1. Ti2InC MAX phase: phonons alone in PBEsol, at 300 K 300 K mean free path of conduction electrons 18.8 nm
2. PmMgIr [P21/m]: phonons alone in r²SCAN, at 300 K 300 K mean free path of conduction electrons 9.3 nm